Calculated properties

r²SCAN gives YCoIn5 [P4/mmm] an E$_{form}$ of -0.31 eV per atom.